First-principles data

Task: estimate the r2SCAN+rVV10 result for TiN (100) [Fm-3m] on CdSnAs2 (100) [I-42d].
Answer: shortest distance across 2.64 Å and interface dipole -1.79 eV

Task: estimate the r2SCAN+rVV10 result for I4/mmm NbGa3(001) on I41/amd TiO2(112).
Answer: shortest distance across 2.07 Å and interface dipole -0.99 eV

Task: estimate the r2SCAN+rVV10 result for ZrN (100) [Fm-3m] on GeSb2Te4 (0001) [R-3m].
Answer: shortest distance across 3.01 Å

Q: What does r2SCAN+rVV10 give for ZrRu (100) [Pm-3m] on WO3 (001) [P4/nmm]?
A: The shortest distance across is 2.02 Å and the interface dipole is -1.88 eV.

Task: estimate the r2SCAN+rVV10 result for MoO2 (101) [P4_2/mnm] on Na2Te (110) [Fm-3m].
Answer: shortest distance across 2.28 Å and interface dipole 0.34 eV

Task: estimate the r2SCAN+rVV10 result for Fd-3m LaNi2(111) on P-3m1 TiS2(0001).
Answer: shortest distance across 2.71 Å and interface dipole -3.17 eV

Q: What does r2SCAN+rVV10 give for In2Se3 (10-10) [P6_1] on GeO2 (10-11) [P3_121]?
A: The shortest distance across is 2.01 Å.

Task: estimate the r2SCAN+rVV10 result for ZrB2 (11-20) [P6/mmm] on HfO2 (001) [P4_2/nmc].
Answer: shortest distance across 2.02 Å and interface dipole -0.87 eV